La1 Sr4 Zn1 (P4/mmm, tetragonal) was studied in LDA, where its N(E) within ~0.4 eV of E$_F$ equals 1.354 states/eV per atom.
Within r2SCAN, Al3 Y5 (I4/mcm, tetragonal) is found to have an interstitial electron count per f.u. of 0.03.
Within r2SCAN with HSE06 band edges, a substitutional zinc impurity at the lithium site (Zn$_\text{Li}$) in Li2 O7 W2 (P$\bar{1}$, triclinic) (2i site at (0.14, 0.5, 0.77), under the growth conditions most favorable for the defect) (remark: further charges may be stable) is found to have a defect formation energy at the valence band maximum (q = +1) of -3.06 eV and a defect formation energy at the valence band maximum (q = 0) of 0.62 eV.
The (110) surface of LiScPdSn (F-43m) (11.4 Å film) was studied in LDA, where its vacuum work function equals 2.64 eV.
Fe3 Zn22 (C2/m, monoclinic) was studied in r2SCAN, where its J$_s$ equals 0.18 T and its degree of spin polarisation at the Fermi energy equals -34 %.
Within MACE-MPA-0 (machine-learned potential), Al2 As1 In2 Sb3 (R3m, rhombohedral) is found to have a minimum optical phonon frequency ω$_{min}$ at the Γ point (imaginary modes negative) of 31.39 cm^-1.
La2 O6 Pd1 Zn1 (P2$_1$/c, monoclinic) was studied in r2SCAN, where its lanthanum phonon band centre equals 129 cm^-1, its zinc phonon band centre equals 187 cm^-1, its palladium phonon band centre equals 262 cm^-1 and its oxygen phonon band centre equals 387 cm^-1.
Within r2SCAN, Ga2 Rh1 Zr6 (P$\bar{6}$2m, hexagonal) (remark: metallic, and in good metals electrons carry most of the heat) is found to have a ratio of bulk to shear moduli (K/G) of 2.11, a compressional wave velocity of 5.11 km/s, a shear wave velocity of 2.76 km/s, a mean acoustic wave velocity of 3.08 km/s, a Debye temperature θ$_D$ of 336 K and a minimal lattice thermal conductivity (k$_{min}$) of 0.79 W/m·K.
Mn1 Rh2 Zr3 (Cmmm, orthorhombic) was studied in r2SCAN + SOC, where its spin magnetization equals 0.25 T.
Valence-band holes in Ag5 Ba2 La1 S6 (C2/m, monoclinic) was studied in r2SCAN + SOC, where its Seebeck coefficient (1e+18 cm⁻³ doping, 600 K) equals 637 μV K⁻¹, its Seebeck coefficient (1e+19 cm⁻³ doping, 600 K) equals 439 μV K⁻¹, its Seebeck coefficient (1e+20 cm⁻³ doping, 600 K) equals 248 μV K⁻¹ and its Seebeck coefficient (1e+21 cm⁻³ doping, 600 K) equals 100 μV K⁻¹.
Holes in ZnAlAsSe (R3m) was studied in HSE06 + SOC, where its Seebeck coefficient (1e+18 cm⁻³ doping, 600 K) equals 570 μV K⁻¹, its Seebeck coefficient (1e+19 cm⁻³ doping, 600 K) equals 376 μV K⁻¹, its Seebeck coefficient (1e+20 cm⁻³ doping, 600 K) equals 204 μV K⁻¹ and its Seebeck coefficient (1e+21 cm⁻³ doping, 600 K) equals 86 μV K⁻¹.
Mn1 Se4 Ti1 V1 (Cm, monoclinic) (T = 300 K) was studied in r2SCAN, where its a-axis lattice thermal conductivity equals 2.2 W/m·K, its b-axis lattice thermal conductivity equals 4.0 W/m·K and its κ$_{lat}$ (c axis) equals 2.9 W/m·K.
Au1 Ba1 S3 Sc1 (010) (P2$_1$/m, monoclinic) (t$_{film}$ = 9.8 Å) was studied in N12, where its surface IP equals 4.75 eV.
Within r2SCAN+rVV10 shifted to the HSE06 gap, Cs3 Np3 Se8 Zr1 (R$\bar{3}$m, rhombohedral) is found to have a static index of refraction (electronic only) of 2.49, an electronic dielectric constant of 6.20, a refractive index n (λ = 589 nm) of 2.17, a long-wavelength Δn of 0.426, a Δn(589 nm) of 0.147 and a photon energy hν at the 1 per micron onset of direct absorption of 1.52 eV.
Within the RPA on formation and cohesion (on r2SCAN's orbitals), In3 Zn1 Zr2 (Cmmm, orthorhombic) (remark: from hcp Zr and fcc In) is found to have a formation energy from exact exchange plus RPA correlation (EXX+RPA) of -0.36 eV/atom.
Mobile electrons in wurtzite BP was studied in HSE06 + SOC, where its maximum S²σ/τ at room temperature for abs(S) ≥ 100 μV/K equals 5.5 ×10¹⁰ W/(m K² s) and its maximum S²σ/τ at 600 K for abs(S) ≥ 100 μV/K equals 56 ×10¹⁰ W/(m K² s).
Within r2SCAN+rVV10, Hf1 S3 Sn1 (P2$_1$/m, monoclinic) is found to have a hole DOS mass m$_{dh}$ of 0.64 m_0, a valence-band effective DOS at room temperature of 1.3e+19 cm^-3 and an energy separation ΔE to the next valence band of 0.68 eV.
Within r2SCAN shifted to the HSE06 gap + SOC, Rb2KAg3Bi2 (R-3m) is found to have a calculated E$_{onset}$ − E$_g$ of 0.23 eV, a photon energy hν at the 10 per micron onset of direct absorption of 1.97 eV, a direct absorption coefficient at 589 nm of 20 per μm and a photovoltaic efficiency limit of a 0.5 μm film from direct optical transitions of 25.3 %.
Within HISS, Co1 N1 (F$\bar{4}$3m, cubic) (under 6 GPa) (remark: without LO-TO splitting) is found to have a highest phonon wavenumber at q = 0 (without LO–TO splitting) of 714 cm^-1.
Within r2SCAN, BaAlSn (P-6m2) is found to have an elastic constant C$_{11}$ of 93.3 GPa, an elastic constant C$_{12}$ of 33.1 GPa, an elastic constant C$_{13}$ of 18.5 GPa, an elastic constant C$_{33}$ of 59.7 GPa and an elastic constant C$_{44}$ of 28.2 GPa.
K2 O12 Sr1 V4 (P4/nbm, tetragonal) was studied in r2SCAN, where its energy above the ground-state hull equals 0.0 meV/atom, its cohesive energy equals 5.65 eV/atom and its theoretical density equals 2.94 g/cm3.
Sr2Al3 (Fdd2) was studied in r2SCAN, where its average volume per atom equals 28.0 Å³/atom.
Within r2SCAN + SOC, mobile electrons in F4 Zr1 (P2$_1$/c, monoclinic) is found to have a Seebeck coefficient (1e+18 cm⁻³ doping, 900 K) of -770 μV K⁻¹, a Seebeck coefficient (1e+19 cm⁻³ doping, 900 K) of -571 μV K⁻¹, a Seebeck coefficient (1e+20 cm⁻³ doping, 900 K) of -373 μV K⁻¹ and a Seebeck coefficient (1e+21 cm⁻³ doping, 900 K) of -180 μV K⁻¹.
Within r2SCAN+U, O5 Ta1 W1 (P2$_1$/m, monoclinic) (remark: the magnetic order is undecided) is found to have a maximum local magnetic moment of 0.37 Bohr magnetons, a J$_s$ of 0.12 T and an E(lowest non-FM order) − E(FM) of 0.0 meV per magnetic atom.